First-principles data

Task: estimate the r2SCAN result for hexagonal SrPdGa intermetallic [P6$_3$/mmc, hexagonal].
Answer: interband ε2 (0.5 eV) 68, interband ε2 (0.75 eV) 20, interband ε2 (1 eV) 8.5, interband ε2 (1.25 eV) 16, interband ε2 (1.5 eV) 16 and interband ε2 (2 eV) 5.1

Task: estimate the r2SCAN+rVV10 result for monoclinic C$_6$H$_{21}$Cl$_3$N$_2$ [P2$_1$, monoclinic].
Answer: energy above hull 89 meV/atom, cohesive energy 3.74 eV/atom and density 1.26 g/cm³

Q: What does r2SCAN give for orthorhombic lanthanum magnesium vanadium nitride LaMg$_2$VN$_4$ [Pmn2$_1$, orthorhombic]?
A: The energy above hull is 0.0 meV/atom, the cohesive energy is 5.18 eV/atom and the density is 4.36 g/cm³.

Q: What does r2SCAN give for BaNi2Ge2 [I4/mmm]?
A: The interband ε2 (3 eV) is 8.1 and the interband ε2 (5 eV) is 7.2.